Y6InTe5 (yttrium indium telluride) (C2/m)
functional: r2SCAN+rVV10
N(E_F) including spin-orbit coupling: 0.42 per eV per atom

MgPt2AuO6 (magnesium platinum gold oxide) (Cmmm)
functional: r2SCAN
N(E_F) including spin-orbit coupling: 0.26 per eV per atom

ScWTcOs (F-43m)
functional: r2SCAN
N(E_F) including spin-orbit coupling: 0.18 per eV per atom

Ba6Te3SCl2 (C2/m)
functional: r2SCAN+rVV10
N(E_F) including spin-orbit coupling: 0.37 per eV per atom

MgPtGe2 (Cmcm)
functional: r2SCAN
N(E_F) including spin-orbit coupling: 0.27 per eV per atom

YbAu2Si2 (ytterbium gold silicide) (I4/mmm)
functional: r2SCAN
N(E_F) including spin-orbit coupling: 0.60 per eV per atom

Ta4Nb3W2 (C2/m)
functional: r2SCAN
N(E_F) including spin-orbit coupling: 1.07 per eV per atom
spin-orbit-corrected cohesive energy E_coh: 7.16 eV atom⁻¹

LiBa2OsO6 (Fm-3m)
functional: r2SCAN
N(E_F) including spin-orbit coupling: 0.35 per eV per atom

SrCoSb2 (P21/m)
functional: r2SCAN+rVV10
N(E_F) including spin-orbit coupling: 0.36 per eV per atom

intermetallic Ba2SrAu6 (P6/mmm)
functional: r2SCAN
N(E_F) including spin-orbit coupling: 0.32 per eV per atom

intermetallic WRu2Pt (P4/mmm)
functional: r2SCAN
N(E_F) including spin-orbit coupling: 0.42 per eV per atom
spin-orbit-corrected cohesive energy E_coh: 6.41 eV atom⁻¹

FeRu2Ir9 (P4/mmm)
functional: r2SCAN
N(E_F) including spin-orbit coupling: 0.75 per eV per atom
spin-orbit-corrected cohesive energy E_coh: 6.26 eV atom⁻¹

CuAuTe2Se2 (P2/c)
functional: r2SCAN
N(E_F) including spin-orbit coupling: 0.03 per eV per atom

intermetallic Ba8NiPdAu2 (P2/m)
functional: r2SCAN
N(E_F) including spin-orbit coupling: 0.57 per eV per atom

LaAu2ZnSi (lanthanum gold zinc silicide) (I-4m2)
functional: r2SCAN
N(E_F) including spin-orbit coupling: 0.39 per eV per atom

TiRhIrGa (I-4m2)
functional: r2SCAN
N(E_F) including spin-orbit coupling: 0.26 per eV per atom